First-principles data

HSE06 predicts that WIrO6 (P2_1/c, monoclinic) has a sizes of the largest moments within atomic spheres (Ir) of 0.98 μB and a sizes of the largest moments within atomic spheres (O) of 0.17 μB.
r2SCAN+rVV10 gives a (11-3) slab of PmTl3Cl6 (P2_1/c, monoclinic) a surface energy of 0.24 J/m².
r2SCAN predicts that GaPt5Sc2 (Pbam, orthorhombic) has a field gradient Vzz (Sc) of -1.27 ×10²¹ V/m², a field gradient's asymmetry (Sc) of 0.02, a quadrupole coupling size (Sc) of 6.74 MHz, a highest NQR line (Sc) of 1.45 MHz, a field gradient Vzz (Ga) of -3.88 ×10²¹ V/m² and a field gradient's asymmetry (Ga) of 0.90.
r2SCAN predicts that YLaS3 (P2_1/m, monoclinic) has an electronic permittivity of 6.63, an ionic permittivity of 12.7, a refractive index of 2.57, a birefringence of 0.020, a reflectance below the gap of 0.194 and an electronic polarisability of 18.6 Å³ per formula unit.
r2SCAN predicts that Sr3WN3 (P63/m) has a sunlight absorbed by an opaque piece of 78 %, a daylight through a 10 nm film of 65 %, a width of hyperbolic range of 0.09 eV and a mean interband ε2 from 800 to 2500 nm of 4.0.
r2SCAN+rVV10 predicts that KCuZrTe2S (Cmcm) has a states at Fermi level with spin-orbit coupling of 0.03 per eV per atom.
r2SCAN predicts that PaKRb2O4 (P2/m, monoclinic) has an electron density of states mass of 4.6 m_e, an effective density of conduction states at 300 K of 2.4e+20 per cm³, a distance to the next conduction band of 0.04 eV, a hole mass of 2.9 m_e, a hole density of states mass of 3.6 m_e and an effective density of valence states at 300 K of 1.7e+20 per cm³.
r2SCAN+rVV10 gives C18H18N4NiO6 (P-1, triclinic) an elastic constant (C44) of 6.7 GPa, an elastic constant (C55) of 5.1 GPa, an elastic constant (C66) of 15.9 GPa, an elastic constant (C14) of -2.3 GPa, an elastic constant (C15) of -2.9 GPa and an elastic constant (C16) of 2.3 GPa.
r2SCAN predicts that BaN6 (P2_1/m, monoclinic) has a calculated least direct gap of 4.26 eV.
r2SCAN predicts that Cu2Pd6Sb (C2/m, monoclinic) has a field gradient Vzz (Cu) of 0.83 ×10²¹ V/m², a field gradient's asymmetry (Cu) of 0.25, a quadrupole coupling size (Cu) of 4.43 MHz, a highest NQR line (Cu) of 2.24 MHz, a field gradient Vzz (Sb) of -4.77 ×10²¹ V/m² and a field gradient's asymmetry (Sb) of 0.08.
r2SCAN+rVV10 with HSE06 band edges predicts that Ba2HfS4 (001) with an YN (100) overlayer has a valence offset (film less substrate) of 1.02 eV and a conduction offset (film less substrate) of 0.46 eV.
r2SCAN+rVV10 predicts that MoVTiSe5 (P-3, trigonal) has a volume of 20.9 Å³ per atom.
r2SCAN+rVV10 predicts that SnRbBrCl2 (P2_1/m, monoclinic) has a volume of 32.5 Å³ per atom.
r2SCAN + SOC predicts that KTiPSe5 (C2/m) (remark: The undoped crystal's own electrons and holes change the coefficient by 10 μV/K or more up to 10¹⁹ per cm³ at 900 K, and the second set's often at heavier doping and lower temperature too. Those values hang on the gap, and on giving electrons and holes the same relaxation time. r2SCAN usually makes a gap too narrow. HSE06 gives these bands a gap of 1.63 eV) has a undoped conductivity over relaxation time (best conducting, 600 K) of 0.00075 ×10¹⁸ per Ω m s, a undoped conductivity over relaxation time (best conducting, 900 K) of 0.032 ×10¹⁸ per Ω m s, a undoped conductivity over relaxation time (second, 600 K) of 0.00038 ×10¹⁸ per Ω m s, a undoped conductivity over relaxation time (second, 900 K) of 0.014 ×10¹⁸ per Ω m s, a undoped conductivity over relaxation time (third, 600 K) of 0.00011 ×10¹⁸ per Ω m s and a undoped conductivity over relaxation time (third, 900 K) of 0.0046 ×10¹⁸ per Ω m s.
r2SCAN predicts that Al4IrCo3 (P4/mmm, tetragonal) has a sizes of spin moments (with spin-orbit coupling, Co) of 0.59 μB and a net spin moment (with spin-orbit coupling) of 0.35 μB per formula unit.
HSE06 predicts that RuCo2Si2 (I4/mmm, tetragonal) has a lowest optical phonon at the zone centre (negative if imaginary) of -48.42 cm⁻¹.